Simulation summary

cubic Lu3MgN (space group Pm-3m); r2SCAN+rVV10; decomposition energy (negative if stable): 36 meV per atom; density of states at the Fermi level: 0.73 per eV per atom
monoclinic Na2OsTaO6 (space group P2_1/c); DFT-r2SCAN; decomposition energy (negative if stable): 4 meV per atom
triclinic Mn2Fe3Ti3O12 (space group P1); r2SCAN+U; decomposition energy (negative if stable): 21 meV per atom
rhombohedral LaBN2 (space group R-3m); DFT-r2SCAN; decomposition energy (negative if stable): 91 meV per atom
monoclinic CuHg2AsS4 (space group Cm); r2SCAN+rVV10; decomposition energy (negative if stable): 63 meV per atom
monoclinic VO(PO4) (space group C2/m); r2SCAN+rVV10; decomposition energy (negative if stable): 44 meV per atom
CsRhGe (space group P4/nmm); r2SCAN+rVV10; decomposition energy (negative if stable): -62 meV per atom; density of states at the Fermi level: 0.18 per eV per atom
rhombohedral CsMnVO4 (space group R-3m); r2SCAN+U; decomposition energy (negative if stable): 22 meV per atom
BaFeON (space group Cmcm); r2SCAN+rVV10; decomposition energy (negative if stable): 32 meV per atom
orthorhombic HgNbS2 (space group Pmc2_1); r2SCAN+rVV10; decomposition energy (negative if stable): -13 meV per atom; density of states at the Fermi level: 0.50 per eV per atom
LiMg3GaO5 (space group C2/m); DFT-HSE06; decomposition energy (negative if stable): 24 meV per atom
tetragonal BePdS2 (space group P-4m2); DFT-r2SCAN; decomposition energy (negative if stable): 16 meV per atom; crystal binding energy relative to isolated atoms: 4.28 eV per atom
tetragonal LaThN2 (space group I4_1/amd); DFT-r2SCAN; decomposition energy (negative if stable): 25 meV per atom; density of states at the Fermi level: 0.31 per eV per atom
tetragonal CuZn2AlTe4 (space group I-42m); DFT-r2SCAN; decomposition energy (negative if stable): 0 meV per atom
tetragonal LiVN2 (space group P4/nmm); DFT-r2SCAN; decomposition energy (negative if stable): 2 meV per atom
HgThF6 (space group P21/m); DFT-r2SCAN; decomposition energy (negative if stable): 0 meV per atom